{"formula": "junction between Ca₀.₅Pb₀.₅Zr₀.₂₅Ge₀.₇₅O₃ and AgNbO₃, strained to Ca₀.₅Pb₀.₅Zr₀.₂₅Ge₀.₇₅O₃ (001)", "xc": "a dielectric-dependent hybrid+SOC", "remark": "this method failed a lab check: barrier for electrons", "conduction-band offset (second layer minus the first layer) [eV]": -1.670}
{"formula": "orthorhombic CaHfO3", "sg": "Pnma", "case": "(121) surface", "xc": "r2SCAN+rVV10", "surface energy [J/m2]": 1.68}
{"formula": "Nb₆Ta₂AsP₇", "sg": "#6", "case": "neutral tantalum-on-niobium antisite (site 2 of 6), 32-atom supercell, referenced to the pure elements", "xc": "optB86b-vdW", "remark": "doubtful: it includes the strain energy of another functional's geometry", "energy of formation [eV]": 0.17}
{"formula": "scandium telluride Sc₂Te", "sg": "#62", "xc": "r²SCAN", "atomic volume [Å3/atom]": 23.7}
{"formula": "SrGaTaO5", "sg": "C2/c", "xc": "r²SCAN", "mean Sr on-site force constant [N/m]": 118, "mean Ga on-site force constant [N/m]": 365, "mean Ta on-site force constant [N/m]": 498, "mean O on-site force constant [N/m]": 230}
{"formula": "TiNi9Sn2", "sg": "P4/mmm", "xc": "r²SCAN", "mean atoms-in-molecules (AIM) charge on Ti [e]": 1.46, "mean atoms-in-molecules (AIM) charge on Ni [e]": -0.29, "mean atoms-in-molecules (AIM) charge on Sn [e]": 0.57}
{"formula": "vanadium aluminum boride V₃AlB₄", "sg": "#47", "xc": "r²SCAN", "reflectivity at 450 nm [%]": 48, "reflectivity at 550 nm [%]": 53, "reflectivity at 633 nm [%]": 50, "reflectivity at 650 nm [%]": 49}
{"formula": "C₁₈H₁₄N₄O₃", "sg": "#2", "xc": "r2SCAN+rVV10", "E_hull [meV atom⁻¹]": 328, "cohesive energy E_c [eV/atom]": 5.14, "mass density [g cm⁻³]": 1.47}
{"formula": "NiAu intermetallic", "sg": "#129", "xc": "r²SCAN", "atomic volume [Å3/atom]": 14.1}
{"formula": "GaInSTe", "sg": "#164", "case": "freestanding sheet, 1L nanosheet", "xc": "r2SCAN+D3(BJ)", "cleavage energy E_cl [J/m2]": 0.28}
{"formula": "magnesium aluminum sulfide Mg₂Al₂S₅", "sg": "#164", "xc": "r2SCAN+rVV10", "square root of the per-axis mean-square displacement (MSD) of Mg at 0 K [Å]": 0.059, "square root of the per-axis mean-square displacement (MSD) of Al at 0 K [Å]": 0.052, "square root of the per-axis mean-square displacement (MSD) of S at 0 K [Å]": 0.052}
{"formula": "C12H12NO2P", "sg": "P21", "xc": "r2SCAN+rVV10 shifted to the HSE06 gap", "RI (long-wavelength limit)": 1.75, "electronic part of the relative permittivity (ε_el)": 3.06, "real refractive index (589 nm)": 1.79, "birefringence Δn at long wavelengths": 0.141, "birefringence value (Δn) at λ = 589 nm": 0.158, "Abbe no.": 27}
{"formula": "K7BiO2", "sg": "Cmmm", "xc": "r2SCAN+rVV10", "E_hull [meV atom⁻¹]": 54, "cohesive energy E_c [eV/atom]": 2.35, "mass density [g cm⁻³]": 2.80, "E_form (SOC) [eV/atom]": -0.875}
{"formula": "lutetium gallium sulfide Lu₅GaS₉", "sg": "#2", "case": "nitrogen-for-sulfur substitution, 2i position, fractional coordinates 0.48, 0.33, 0.04", "xc": "r2SCAN with HSE06 band edges", "N_unpaired (q = +2)": 1, "N_unpaired (q = +1)": 0.00, "N_unpaired (q = 0)": 1, "N_unpaired (q = -1)": 0.00}
{"formula": "barium aluminum uranium oxide Ba₃Al₂UO₈", "sg": "#164", "xc": "HSE", "calculated E_gap [eV]": 3.27}
{"formula": "Cs₃Br₂Cl", "sg": "#71", "xc": "r2SCAN+rVV10", "m*_DOS (electrons) [m0]": 0.39, "conduction-band effective DOS at room temperature [cm⁻³]": 6.1e+18, "energy separation between the two lowest conduction bands [eV]": 1.14, "m_h* [m0]": 2.5, "DOS effective mass m*_DOS (holes) [m0]": 10, "effective density of states in the valence band at room temperature [cm⁻³]": 7.9e+20}
{"formula": "scandium tantalum ruthenium boride ScTa₂Ru₅B₂", "sg": "#65", "xc": "r²SCAN", "mean Sc Bader volume [Å^3]": 10.0, "mean Ta Bader volume [Å^3]": 12.8, "mean Ru Bader volume [Å^3]": 16.6, "mean B Bader volume [Å^3]": 7.7}
{"formula": "copper zirconium telluride Cu₂ZrTe₃", "sg": "#12", "xc": "r2SCAN+rVV10", "elastic stiffness constant C44 [GPa]": 26.6, "elastic stiffness constant C55 [GPa]": 20.3, "elastic stiffness constant C66 [GPa]": 23.3, "elastic stiffness constant C15 [GPa]": 11.8, "elastic stiffness constant C25 [GPa]": 4.1, "elastic stiffness constant C35 [GPa]": 1.9}
{"formula": "manganese aluminum oxide MnAlO₄", "sg": "#109", "xc": "r2SCAN+U", "G [GPa]": 108, "Young's modulus of elasticity [GPa]": 278, "transverse contraction ratio": 0.29, "mass density [g cm⁻³]": 4.42, "B [GPa]": 221, "universal anisotropy factor A_U": 1.7}
{"formula": "P4/mmm BaNb4O6(001) on I4mm Pb2ZrTiO6(110) [perovskite (100)]", "xc": "r2SCAN+rVV10", "remark": "this method failed a lab check: work of separation", "work of separation W_sep [J/m2]": 2.85}
{"formula": "Lu2Cr2C3", "sg": "C2/m", "xc": "r²SCAN", "Lu-5d N(E_F) per eV per Lu atom": 0.24, "Lu-4f N(E_F) per eV per Lu atom": 0.004, "Cr-3d N(E_F) per eV per Cr atom": 0.82, "C-2p N(E_F) per eV per C atom": 0.082}
{"formula": "Sr2CuGa7", "sg": "P-4m2", "xc": "r²SCAN", "dimensionless electron–phonon coupling (EPC) strength λ": 0.62, "relative contribution of the three lowest phonon branches to λ [%]": 36, "superconducting critical temperature T_c [K]": 1.4, "anisotropic T_c [K]": 1.4, "McMillan superconducting critical temperature [K]": 1.7, "T_c^AD [K]": 1.8}
{"formula": "KSbI₄", "sg": "#12", "xc": "SevenNet-0+D3(BJ) (machine-learned potential)", "bulk modulus [GPa]": 13}
{"formula": "nickel iron rhodium oxide Ni₂FeRhO₆", "sg": "#146", "case": "at 600 kelvin", "xc": "r2SCAN+U", "phononic part of the thermal conductivity for heat flow along the crystallographic a axis [W/m-K]": 6.1, "lattice thermal conductivity along [010] [W/m-K]": 6.1, "phonon thermal conductivity parallel to c [W/m-K]": 6.0}